DFT results

When YAgSeS (P3m1) (superlattice, 2/2 stacking) is calculated with hybrid DFT (HSE06), the calculated band gap is 2.8 eV.
When SrHF (strontium hydride fluoride) (Pnma) is calculated with DFT (r2SCAN), the distance to the convex hull is 15 meV per atom, the E_coh is 4.11 eV per atom and the volumetric mass density is 3.64 g/cc.
When the NaF(100)/HfSiO₄(110) heterojunction is calculated with r²SCAN+rVV10 with HSE06 band edges, the valence band discontinuity ΔE_v (positive if higher in the film) is -0.0748 eV and the conduction band discontinuity ΔE_c (positive if higher in the film) is 1.47 eV.
We ran DFT-PBEsol on a C substitutional on N (next to 4 Hf and 2 Zr) in Hf₂Zr₂NbN₅ (I4mm) (sublattice concentration 1/25) and found that its mean density of states in a window of roughly ±0.4 eV centred on E_F is 0.310 states/eV per atom.
When Bi₂W₃O₁₀(TeO₃)₂ (C2/c) is calculated with hybrid DFT (HSE06), the calculated band gap is 4.2 eV.
When YZn3 (Pnma) is calculated with DFT (r2SCAN), the absorption cross section per unit volume of a small sphere in water from 400 to 700 nm is 14 μm²/μm³ and the absorption cross section per unit volume of a small sphere in water from 700 to 1350 nm is 4.9 μm²/μm³.
We ran DFT (r2SCAN) on a neutral Al vacancy (next to 4 Cu) in Pt3Cu2Al10 (I4/mmm) (30-atom cell) and found that its average outward displacement of the defect's nearest neighbors is 0.012 Å and its greatest distance moved by any host atom is 0.056 Å.
When free carriers (electrons) in SmSF (P4/nmm) is calculated with hybrid DFT (HSE06), the Seebeck coefficient at 600 K and a carrier concentration of 1e+18 cm⁻³ is -471 uV/K, the Seebeck coefficient at 600 K and a carrier concentration of 1e+19 cm⁻³ is -276 uV/K and the Seebeck coefficient at 600 K and a carrier concentration of 1e+20 cm⁻³ is -107 uV/K.
When C₁₄N₂H₆SeO (P1) is calculated with HSE06+D3(BJ), the calculated band gap is 2.5 eV.
We ran r²SCAN+U with independent particles and r²SCAN+U's gap, where absorption reaches 1 per μm on Mg₂VO₃ (P-3m1) (remark: by direct transitions alone, 0.93 eV above the indirect gap) and found that its photon energy at α = 1 × 10⁴ cm⁻¹ is 3.38 eV.
We ran rVV10 on Cl3F (Cmc21) (at 6 GPa) and found that its wavenumber of the lowest-lying optical phonon at the Brillouin zone centre (negative if imaginary) is -25.36 cm-1.
We ran r²SCAN + SOC on free carriers (electrons) in Ba₂Si₃O₈ (dibarium trisilicate) (P2₁/c) and found that its Seebeck coefficient at 300 K and a carrier concentration of 1e+18 cm⁻³ is -398 uV/K, its Seebeck coefficient at 300 K and a carrier concentration of 1e+19 cm⁻³ is -208 uV/K and its Seebeck coefficient at 300 K and a carrier concentration of 1e+20 cm⁻³ is -70 uV/K.
When Fe₃(PO₄)₂(OH)₂ (P2₁/c) is calculated with r²SCAN+U, the logarithmic derivative of the magnetic moment with respect to volume is 0.03 and the bulk modulus is 102 GPa.
We ran r²SCAN+rVV10 on NbTe3 (Cmcm) and found that its avg. Bader vol. (Nb) is 15.4 Å3 and its avg. Bader vol. (Te) is 31.7 Å3.
When Ca₃P₂ (tricalcium diphosphide) (C2/m) is calculated with r²SCAN and r²SCAN+rVV10, the ε_∞ is 6.33, the vibrational part of the static dielectric constant is 9.31, the refractive index n is 2.52, the optical birefringence is 0.075, the normal-incidence reflectivity from ε_∞ is 0.186 and the electronic part of the polarisability (α_el) is 20.5 Å³ per formula unit.
We ran r²SCAN+U on BaPr2NiO5 (Immm) and found that its c-axis electron effective mass is 0.59 m₀, its electron effective mass along b is 0.88 m₀ and its conduction-band effective mass along a is 3.0 m₀.